r2SCAN+rVV10 with HSE06 band edges predicts that the Mg_{Al} defect in CuHg2AlTe4 (Pmn2_1) (at the defect's most favorable μ limit) has a charge-state 0 formation energy (EF at the VB maximum) of 0.62 eV and a charge-state -1 formation energy (EF at the VB maximum) of 0.66 eV.